Computed values

With GGA-PBEsol, we obtain for Zn<sub>2</sub>NaGe<sub>2</sub> [I4/mmm] a unit cell volume of 186.8 Å³, a number of formula units Z of 2 and a volume per atom of 18.68 Å³.